Simulation summary

Br2 Hg1 in Fd-3m by r2SCAN+rVV10 => unit cell volume (48 atoms) 1442 Å³, volume per atom 30.05 Å³
Ti$_2$AlC MAX phase by HSE => cell volume V 109.5 Å³, number of atoms in the cell 8
Cd1 Hg6 Se3 Te4 in R3m by DFT-LDA => unit cell volume (hexagonal axes, 42 atoms) 1315 Å³, volume per atom 31.32 Å³
Dy1 O3 Sb1 in Pnma by r²SCAN => unit cell volume 294.2 Å³, number of formula units Z 4
Pd1 Ti1 Zn1 in P-62m by r²SCAN => volume of the conventional unit cell (9 atoms) 134.3 Å³
Hg1 Pb1 Y1 in P6$_3$mc by HISS => cell volume (Z = 2) 158.0 Å³
Mo2 Nb1 Ta3 W6 in Immm by HSEsol => unit cell volume 384.2 Å³, number of formula units Z 2, volume per atom 16.01 Å³
O3 Rb1 in Amm2 by r²SCAN => unit cell volume 154.6 Å³, number of formula units Z 2
Nb3 S7 Se1 Sn1 in P3m1 by BEEF-vdW => cell volume 269.2 Å³, number of formula units Z 1, volume per atom 22.43 Å³
Al2 Ca2 Hg1 in I4/mmm by GGA-PBEsol => cell volume 258.9 Å³, number of atoms in the cell 10, volume per atom 25.89 Å³
stannite-type Cu2ZnGeS4 by HSE => unit cell volume 302.3 Å³, number of formula units Z 2
rock-salt SrSe in Fm-3m by DFT-LDA => cell volume (Z = 4) 229.4 Å³, volume per atom 28.68 Å³
montroydite (HgO) in Pnma by r2SCAN+D4 => cell volume (8 atoms) 130.7 Å³
ordered Hf$_{0.25}$Ti$_{0.75}$Si$_{0.5}$Ge$_{0.5}$ in Pm by MACE-MPA-0 (machine-learned potential) => cell volume V (8 atoms) 127.7 Å³
Fe2 S4 V1 in Pc by r2SCAN+rVV10 => unit-cell volume (14 atoms) 233.2 Å³
AcPdSi in I41md by r²SCAN => unit cell volume 288.7 Å³, number of formula units Z 4
C3 Mo1 Nb1 Ta2 in R3m by HSE => unit cell volume (hexagonal axes, 21 atoms) 250.0 Å³
Cs1 Fe1 I7 La1 in R3m by GGA-PBE => unit cell volume (hexagonal axes, Z = 3) 1503 Å³
chalcopyrite CdSnAs$_2$ in I-42d by BEEF-vdW => unit cell volume (Z = 4) 482.2 Å³, volume per atom 30.14 Å³
Ta1 Te4 in P4/mcc by MACE-MPA-0 (machine-learned potential) => conventional cell volume (10 atoms) 297.7 Å³, volume per atom 29.77 Å³
Ba1 Cu1 O5 Y2 in Pnma by GGA-PBE => conventional cell volume (36 atoms) 504.4 Å³
Ta5Al3C in P63/mcm by r²SCAN => unit cell volume 277.4 Å³, number of formula units Z 2
Mg2 Pb1 Se2 Te1 in Immm by HSE => conventional cell volume 308.6 Å³, number of formula units Z 2, volume per atom 25.71 Å³
tetragonal KN3 in I4/mcm by optPBE-vdW => conventional cell volume (16 atoms) 267.5 Å³